Task: estimate the r²SCAN result for Mg2Hf2Rh3 (space group R-3m).
Answer: volume of the unit cell (hexagonal axes, 21 atoms) 380.1 Å³

Q: What does HSE give for Nb2PtPd3 (space group Pmm2)?
A: The cell volume (Z = 1) is 92.86 Å³ and the volume per atom is 15.48 Å³.

Task: estimate the HSEsol result for ZnLi2SiSe4 (space group Pc).
Answer: unit cell volume (Z = 2) 356.2 Å³ and volume per atom 22.26 Å³

Task: estimate the SevenNet-l3i5 (machine-learned potential) result for C15 Cr2Zr (space group Fd-3m).
Answer: volume of the conventional unit cell 364.8 Å³ and number of atoms in the cell 24

Q: What does PET-MAD-S 1.6 (machine-learned potential) give for SnSi5 (space group P3m1)?
A: The volume of the conventional unit cell is 134.2 Å³ and the number of formula units Z is 1.

Q: What does WC give for cubic GaN?
A: The cell volume is 94.68 Å³ and the number of atoms in the cell is 8.

Q: What does PET-OMat-S (machine-learned potential) give for ZrY2Ba (space group P-6m2)?
A: The cell volume V (4 atoms) is 135.3 Å³ and the volume per atom is 33.83 Å³.

Q: What does r2SCAN+rVV10 give for Sn2InKS6 (space group P1)?
A: The conventional cell volume is 273.2 Å³ and the number of formula units Z is 1.

Task: estimate the r²SCAN result for GaAu3Ba2 (space group Pmm2).
Answer: unit cell volume 169.2 Å³, number of formula units Z 1 and volume per atom 28.20 Å³

Q: What does GGA-PBEsol give for Cd2Zn6SeTe7 (space group Pmm2)?
A: The volume of the unit cell is 459.9 Å³, the number of formula units Z is 1 and the volume per atom is 28.74 Å³.

Task: estimate the HSE result for CsH2N (space group Cm).
Answer: cell volume V (8 atoms) 157.9 Å³ and volume per atom 19.74 Å³

Q: What does vdW-DF3-opt1 give for TiSe3 (space group Cmcm)?
A: The volume of the conventional unit cell (Z = 4) is 338.1 Å³ and the volume per atom is 21.13 Å³.

Q: What does rev-vdW-DF2 give for TiZr2S4Se2 (space group Cm)?
A: The cell volume (Z = 2) is 398.9 Å³.

Task: estimate the r2SCAN+D3(BJ) result for CBiO3 (space group R-3m).
Answer: conventional cell volume (hexagonal axes, Z = 6) 403.6 Å³

Q: What does SevenNet-l3i5+D3(BJ) (machine-learned potential) give for RbH (space group Pm-3m)?
A: The volume of the conventional unit cell is 45.92 Å³ and the number of formula units Z is 1.

Q: What does PET-OMAD-S (machine-learned potential) give for antiperovskite Sr3NSb (space group Pm-3m)?
A: The conventional cell volume is 135.1 Å³ and the number of atoms in the cell is 5.

Task: estimate the GGA-PBEsol result for Li2GeTe3 (space group P1).
Answer: cell volume V (Z = 2) 327.7 Å³

Q: What does r²SCAN give for half-Heusler IrZrAs (space group F-43m)?
A: The cell volume V is 229.7 Å³, the number of atoms in the cell is 12 and the volume per atom is 19.14 Å³.

Q: What does r²SCAN give for PbIrNaH6 (space group P3m1)?
A: The conventional cell volume is 106.1 Å³, the number of atoms in the cell is 9 and the volume per atom is 11.79 Å³.

Task: estimate the r²SCAN result for HgBeS2 (space group Pna21).
Answer: unit-cell volume 308.1 Å³ and number of formula units Z 4

Task: estimate the r²SCAN result for TiB (space group Pnma).
Answer: unit cell volume (8 atoms) 84.72 Å³ and volume per atom 10.59 Å³

Q: What does PET-OMat-S (machine-learned potential) give for VTaO4 (space group I41md)?
A: The unit cell volume is 276.8 Å³ and the number of atoms in the cell is 24.

Q: What does WC give for HfAu2SSe2 (space group C2/m)?
A: The cell volume V is 537.5 Å³ and the number of atoms in the cell is 24.

Q: What does r²SCAN give for W2TaTi (space group Fm-3m)?
A: The cell volume is 261.8 Å³ and the number of formula units Z is 4.